Simulation summary

Task: estimate the DFT (r2SCAN) result for LaInSe2 (space group P21).
Answer: mean distance from the In site to its 7 nearest neighbours 3.095 Å